Formula & Space group & System & Functional & Binding energy with respect to the top of the valence band [eV] \\
\hline
Ga2GeO5 & Pnnm & O 1s core level & HSE06 & 527.29 \\
BiMnVO₅ & P1̄, No. 2 & V 2p3/2 photoelectron line & r²SCAN+U & 517.68 \\